Calculated properties

DFT (PBEsol) predicts that Pt$_3$PdGe$_2$Si$_2$ (space group Pm) has a unit-cell volume of 123.4 Å³ and a number of formula units Z of 1.